Ra$_{3}$Nb$_{2}$O$_{2}$(PO$_{4}$)$_{4}$ in P$\bar{1}$, triclinic was studied in r2SCAN, where its E_above_hull equals 0.0 meV/atom, its atomisation energy per atom equals 5.94 eV per atom, its ρ$_{calc}$ equals 4.99 g/cm3 and its spin-orbit-corrected formation energy per atom equals -2.901 eV per atom.

Within r2SCAN, V$_{2}$Pd$_{9}$Sb in P4/mmm, tetragonal is found to have an E_above_hull of 24 meV/atom, an atomisation energy per atom of 4.37 eV per atom, a ρ$_{calc}$ of 10.78 g/cm3 and a spin-orbit-corrected formation energy per atom of -0.300 eV per atom.

Within r2SCAN+U, KHgUBr$_{6}$ in P$\bar{3}$1c, trigonal is found to have an E_above_hull of 132 meV/atom and a ρ$_{calc}$ of 4.15 g/cm3.

SrYCoO$_{4}$ in P1, triclinic was studied in r2SCAN+U, where its E_above_hull equals 54 meV/atom and its ρ$_{calc}$ equals 5.99 g/cm3.

Within r2SCAN+rVV10, C$_{12}$H$_{8}$Br$_{2}$N$_{2}$O$_{2}$ in P2$_{1}$/c, monoclinic is found to have an E_above_hull of 491 meV/atom, an atomisation energy per atom of 4.92 eV per atom and a ρ$_{calc}$ of 2.10 g/cm3.

Within r2SCAN+rVV10, C$_{6}$H$_{4}$Au$_{2}$Cl$_{6}$N$_{2}$S$_{2}$ in C2/c, monoclinic is found to have an E_above_hull of 163 meV/atom, an atomisation energy per atom of 4.13 eV per atom, a ρ$_{calc}$ of 3.29 g/cm3 and a spin-orbit-corrected formation energy per atom of -0.187 eV per atom.

Ba$_{3}$CaRu$_{2}$O$_{9}$ in P$\bar{3}$m1, trigonal was studied in r2SCAN, where its E_above_hull equals 0.0 meV/atom, its atomisation energy per atom equals 5.47 eV per atom and its ρ$_{calc}$ equals 6.32 g/cm3.

C$_{10}$H$_{14}$Cl$_{4}$CoN$_{4}$ in C2/c, monoclinic was studied in r2SCAN+rVV10, where its E_above_hull equals 164 meV/atom, its atomisation energy per atom equals 4.53 eV per atom and its ρ$_{calc}$ equals 1.74 g/cm3.

gadolinium(III) iodide in C2/m, monoclinic was studied in r2SCAN+rVV10, where its E_above_hull equals 0.0 meV/atom, its atomisation energy per atom equals 3.75 eV per atom, its ρ$_{calc}$ equals 5.15 g/cm3 and its spin-orbit-corrected formation energy per atom equals -1.574 eV per atom. Experimentally, GdI3 (R-3) has a density of 5.2 g/cm³ (single crystal, Ce-doped) and a formation enthalpy of -147.6 kcal/mol (298 K).

C6H24I2N4O2 in P21/c was studied in r2SCAN+rVV10, where its E_above_hull equals 77 meV/atom, its atomisation energy per atom equals 3.80 eV per atom, its ρ$_{calc}$ equals 2.04 g/cm3 and its spin-orbit-corrected formation energy per atom equals -0.379 eV per atom.

Within r2SCAN+rVV10, Cs$_{3}$NaPt$_{2}$(CN)$_{8}$·3H$_{2}$O in C2/c, monoclinic is found to have an E_above_hull of 98 meV/atom, an atomisation energy per atom of 4.97 eV per atom, a ρ$_{calc}$ of 3.68 g/cm3 and a spin-orbit-corrected formation energy per atom of -0.501 eV per atom.

Within r2SCAN+rVV10, Pr$_{2}$OCl$_{3}$ in C2/m, monoclinic (remark: 4f levels left out) is found to have an E_above_hull of 24 meV/atom and a ρ$_{calc}$ of 4.57 g/cm3.

Within r2SCAN, KLiSeO3·2H2O in P1 is found to have an E_above_hull of 7 meV/atom, an atomisation energy per atom of 3.72 eV per atom and a ρ$_{calc}$ of 2.39 g/cm3.

Within r2SCAN+U, NiGa$_{2}$TeO$_{6}$ in C2/c, monoclinic is found to have an E_above_hull of 57 meV/atom, a ρ$_{calc}$ of 5.91 g/cm3 and a spin-orbit-corrected formation energy per atom of -1.648 eV per atom.

C$_{12}$H$_{9}$ClN$_{4}$O$_{3}$ in Cc, monoclinic was studied in r2SCAN+rVV10, where its E_above_hull equals 389 meV/atom, its atomisation energy per atom equals 5.01 eV per atom and its ρ$_{calc}$ equals 1.58 g/cm3.

Li$_{4}$Ho$_{3}$SbSe$_{8}$ in R$\bar{3}$m, rhombohedral was studied in r2SCAN (remark: 4f levels left out), where its E_above_hull equals 7 meV/atom, its ρ$_{calc}$ equals 5.76 g/cm3 and its spin-orbit-corrected formation energy per atom equals -1.639 eV per atom.